DFT results

1. Bi2TeO6 (space group P21/c): r2SCAN percent change of axes for 1 percent of volume (a) 0.18, percent change of axes for 1 percent of volume (b) 0.45, percent change of axes for 1 percent of volume (c) 0.42
2. rhombohedral K$_4$ZnP$_2$ (space group R-3m): r²SCAN with spin–orbit coupling (remark: The undoped crystal's own electrons and holes change the coefficient by 10 μV/K or more up to 10¹⁸ per cm³ at 900 K, and the second set's often at heavier doping and lower temperature too. Those values hang on the gap, and on giving electrons and holes the same relaxation time. r2SCAN usually makes a gap too narrow. HSE06 gives these bands a gap of 1.69 eV) undoped carriers of each sign (900 K) 3.8e+16 per cm³
3. Ca3ZnON2 (space group P4/mmm): r²SCAN with spin–orbit coupling valence spin splitting 0.00 meV, valence spin splitting coefficient α 0.00 eV Å, conduction spin splitting 0.00 meV, conduction spin splitting coefficient α 0.00 eV Å
4. Sr4AsNTe (space group Cmcm): r²SCAN+rVV10 energy above hull 13 meV/atom, cohesive energy 3.97 eV/atom, density 4.57 g/cm³, formation energy with spin-orbit coupling -1.381 eV/atom
5. cubic AgAlCr$_4$Se$_8$ (space group F-43m), at 600 K: r2SCAN frequency below which heat is carried (50%) 29 cm-1, frequency below which heat is carried (90%) 95 cm-1
6. tetragonal Sc$_2$IrSi$_2$ (space group P4/mbm): r2SCAN plasma frequency 3.35 eV, rms Fermi velocity 3.53 ×10⁵ m/s, resistivity times mean free path 16.0 ×10⁻¹⁶ Ω m², lowest plasma frequency 2.91 eV, highest plasma frequency 4.10 eV, resistivity times mean free path along best axis 10.8 ×10⁻¹⁶ Ω m²
7. Cu5Al (space group Cmmm): r2SCAN absorption of a small sphere in water (400 to 700 nm) 27 μm²/μm³, absorption of a small sphere in water (700 to 1350 nm) 0.87 μm²/μm³
8. tetragonal BaCd$_2$AgZn (space group I4mm): r2SCAN lowest optical phonon at the zone centre (negative if imaginary) 63.71 cm⁻¹
9. monoclinic C$_7$H$_8$KNO$_3$ (space group P2$_1$/c): r²SCAN+rVV10 bulk over shear modulus 2.19, longitudinal sound speed 4.03 km/s, transverse sound speed 2.14 km/s, mean sound speed 2.39 km/s, Debye temperature 333 K, minimum lattice thermal conductivity 1.0 W/(m K)
10. orthorhombic NaNpO$_2$(OH)$_2$ (space group P2$_1$2$_1$2$_1$): r²SCAN+U energy above hull 0.0 meV/atom, density 6.02 g/cm³
11. monoclinic C$_2$H$_3$AgClN (space group P2$_1$/m), at 4.5 GPa: evGW0@PBEsol theoretical smallest direct gap 5.201 eV
12. tetragonal SrMg$_2$Pt$_2$ (space group I4/mmm): r2SCAN states at Fermi level with spin-orbit coupling 0.38 per eV per atom
13. ZnTe, on the r2SCAN+rVV10 structure: mTASK theoretical least direct gap 2.66 eV; vs experiment: band gap 2.26 eV (bulk)
14. trigonal Li$_2$SnF$_6$ (space group P-31m): SG4 volume 11.0 Å³/atom
15. MgSn(BO3)2 (space group R-3), O vacancy: DD-RSH-CAM (remark: further charges may be stable) transition level above valence band (+2/0) 4.29 eV, transition level below conduction band (+2/0) 3.56 eV
16. orthorhombic CsK$_2$AuO$_2$ (space group Pnma), at 300 K: r2SCAN lattice thermal conductivity 0.85 W/(m K), isotopically pure lattice thermal conductivity 0.86 W/(m K), lattice thermal conductivity in 100 nm grains 0.76 W/(m K), lattice thermal diffusivity 0.53 mm²/s, isochoric heat capacity 1.60 MJ/(m³ K), heat capacity weighted anharmonic linewidth percent of frequency 5.5
17. Sc4Ga2O, (100) film, about 8 Å thick (on the ordered crystal's own axes), with Lu for the outermost Sc: HSE06 work function 3.22 eV
18. orthorhombic Zn$_5$Te$_4$S (space group Imm2), temperature: 900, bands: hse06, doping: 19: Boltzmann transport at a constant relaxation time (r²SCAN's bands fitted to HSE06's, with spin-orbit coupling) Seebeck coefficient with 10¹⁹ electrons per cm³ at 900 K from the bands alone -223 μV/K, conductivity mass with 10¹⁹ electrons per cm³ at 900 K 0.22 mₑ, complexity factor with 10¹⁹ electrons per cm³ at 900 K 0.8, peak power factor with electrons at 900 K for 10 fs 11.3 μW/(cm K²), peak power factor with electrons at 900 K for 10 fs along the best axis 53.5 μW/(cm K²), ratio of the best axis's peak power factor with electrons at 900 K to the worst axis's at that doping 53.4
19. α-Al2O3 (space group R-3c), Ca on Al's site next to N on O's site: r2SCAN (remark: Ca_Al–N_O(+4) can rearrange into a lower defect; Ca_Al–N_O(+4) may not be converged; the host may rearrange around Ca_Al–N_O(+4)) metastable transition level above valence band (+4/+3) -0.35 eV
20. stannite Cu$_2$CdSnS$_4$ (space group I-42m): HSE06 theoretical band gap 1.19 eV; vs experiment: band gap 1.4 eV (tetragonal)
21. MgRuSi2 (space group Cmcm): r2SCAN nearest neighbours (Ru–Si) 2.47 Å, nearest neighbours (Mg–Ru) 2.60 Å
22. chalcopyrite CuAlSe$_2$, at 600 K: r2SCAN cubic forces at classical thermal displacements percent of harmonic 29, four phonon percent of heat carrying phonons scattering 26, tunnelling percent of conductivity 6
23. BeZn2Se2Te (space group P3m1): SCAN0 theoretical smallest direct gap 3.335 eV
24. monoclinic BaZrAsPO$_8$ (space group Cm), -0.8% biaxial strain in the (001) plane: r2SCAN (remark: without LO-TO splitting) top optical phonon 1148 cm-1
25. tetragonal Zr$_2$InMg (space group P4/mmm), on the lattice of Zr2InAl: r2SCAN density of states within about 0.2 eV of the Fermi level 0.793 states/eV per atom, mean Fermi velocity 3.462 10⁵ m/s, Drude plasma energy (mean over directions) 4.181 eV, Drude plasma energy (in the basal plane) 4.719 eV, Drude plasma energy (along c) 2.811 eV, resistivity times mean free path, ρλ (mean over directions) 12.26 10⁻¹⁶ Ω m²
26. Au3CuAg2 (space group C2/m), +3% uniaxial strain along [010]: r2SCAN (remark: without LO-TO splitting) top optical phonon 169 cm-1
27. orthorhombic DyCuS$_2$ (space group Pnma): HSE06 (remark: 4f levels left out) theoretical least direct gap 2.67 eV
28. HfZrO$_4$ (space group Pc), La-W pair (La$_\text{Hf}$–W$_\text{Hf}$), an ordered alloy: PBE0 (remark: some electrons of La_Hf–W_Hf(-4) may be the host's own; some electrons of La_Hf–W_Hf(-5) may be the host's own; La_Hf–W_Hf(-5) may not be converged) transition level above valence band (-4/-5) 5.70 eV
29. tetragonal CuInSe$_2$ (space group P-4m2), p-type carriers: r²SCAN with spin–orbit coupling (remark: The undoped crystal's own electrons and holes change the coefficient by 10 μV/K or more up to 10¹⁹ per cm³ at 300 K, up to 10²⁰ at 600 K and up to 10²⁰ at 900 K, and the second set's often at heavier doping and lower temperature too. Those values, of which some even have their sign reversed, hang on the gap, and on giving electrons and holes the same relaxation time. r2SCAN usually makes a gap too narrow) Seebeck coefficient at 600 K (doping 1e+18 per cm³) -55 μV/K, Seebeck coefficient at 600 K (doping 1e+19 per cm³) 42 μV/K, Seebeck coefficient at 600 K (doping 1e+20 per cm³) 245 μV/K, Seebeck coefficient at 600 K (doping 1e+21 per cm³) 116 μV/K
30. hexagonal W$_2$AlC (space group P6$_3$/mmc), -0.75% biaxial strain in the (10-10) plane: PBEsol lowest optical phonon at the zone centre (negative if imaginary) 57.23 cm⁻¹
31. rhombohedral K$_2$Ge(OH)$_6$ (space group R-3): r2SCAN quadrupole coupling size (Ge) 5.89 MHz, highest NQR line (Ge) 0.981 MHz, field gradient Vzz (O) 11.6 ×10²¹ V/m², field gradient's asymmetry (O) 0.90, quadrupole coupling size (O) 7.17 MHz, highest NQR line (O) 1.93 MHz
32. Y2MoO6 (space group P212121): r2SCAN density 5.30 g/cm³, energy above competing phases 37 meV/atom, cohesive energy 6.61 eV/atom